DFT results

Within r2SCAN with independent particles and HSE06's gap, at 589 nm, Al12 O21 Sr8 Te2 (Cm) is found to have a birefringence at 589 nm, if that lies below the direct gap of 0.058 and a refractive index at 589 nm, if that lies below the direct gap of 1.88.
Within r2SCAN with independent particles and HSE06's gap, at 589 nm, strontium nitride bromide (Sr2NBr) (R-3m) is found to have a birefringence at 589 nm, if that lies below the direct gap of 0.024 and a refractive index at 589 nm, if that lies below the direct gap of 2.21.
Within r2SCAN with independent particles and HSE06's gap, at 589 nm, potassium niobium molybdenum oxide (KNbMoO6) (P1) is found to have a birefringence at 589 nm, if that lies below the direct gap of 0.168 and a refractive index at 589 nm, if that lies below the direct gap of 2.31.
Within r2SCAN with independent particles and HSE06's gap, at 589 nm, cesium silver tin fluoride (CsAgSnF6) (P312) is found to have a birefringence at 589 nm, if that lies below the direct gap of 0.009 and a refractive index at 589 nm, if that lies below the direct gap of 1.43.
Within r2SCAN with independent particles and HSE06's gap, at 589 nm, Br4 Hg2 O5 Sb4 (P21/c) is found to have a birefringence at 589 nm, if that lies below the direct gap of 0.319 and a refractive index at 589 nm, if that lies below the direct gap of 2.27.
Br4 Cl1 Cs1 (P21/m) was studied in r2SCAN+rVV10 with independent particles and HSE06's gap, at 589 nm, where its birefringence at 589 nm, if that lies below the direct gap equals 0.860 and its refractive index at 589 nm, if that lies below the direct gap equals 2.21.
cadmium chloride (CdCl2) (R-3m) was studied in r2SCAN+rVV10 with independent particles and HSE06's gap, at 589 nm, where its birefringence at 589 nm, if that lies below the direct gap equals 0.043 and its refractive index at 589 nm, if that lies below the direct gap equals 1.88.
Within r2SCAN with independent particles and HSE06's gap, at 589 nm, TaNbO5 (I4/mmm) is found to have a birefringence at 589 nm, if that lies below the direct gap of 0.016 and a refractive index at 589 nm, if that lies below the direct gap of 2.16.
tritin tetroxide (Sn3O4) (Aea2) was studied in r2SCAN with independent particles and HSE06's gap, at 589 nm, where its birefringence at 589 nm, if that lies below the direct gap equals 0.116 and its refractive index at 589 nm, if that lies below the direct gap equals 2.42.
boron sulfide (B2S3) (R-3c) was studied in r2SCAN with independent particles and HSE06's gap, at 589 nm, where its birefringence at 589 nm, if that lies below the direct gap equals 0.982 and its refractive index at 589 nm, if that lies below the direct gap equals 2.52.
Within r2SCAN with independent particles and HSE06's gap, at 589 nm, BaHf2SnO6 (R3m) is found to have a birefringence at 589 nm, if that lies below the direct gap of 0.053 and a refractive index at 589 nm, if that lies below the direct gap of 2.21.
Within r2SCAN+rVV10 with independent particles and HSE06's gap, at 589 nm, B2 Se6 Sr3 (R-3c) is found to have a birefringence at 589 nm, if that lies below the direct gap of 0.439 and a refractive index at 589 nm, if that lies below the direct gap of 2.37.
Within r2SCAN with independent particles and HSE06's gap, at 589 nm, K16 O12 Si7 (P-43n) is found to have a birefringence at 589 nm, if that lies below the direct gap of 0.000 and a refractive index at 589 nm, if that lies below the direct gap of 2.03.
Within r2SCAN with independent particles and HSE06's gap, at 589 nm, B4 N4 P4 Se3 (Cm) is found to have a birefringence at 589 nm, if that lies below the direct gap of 0.089 and a refractive index at 589 nm, if that lies below the direct gap of 2.15.
Within r2SCAN+rVV10 with independent particles and HSE06's gap, at 589 nm, Br2 Cl2 Se1 (I-42m) is found to have a birefringence at 589 nm, if that lies below the direct gap of 0.253 and a refractive index at 589 nm, if that lies below the direct gap of 2.55.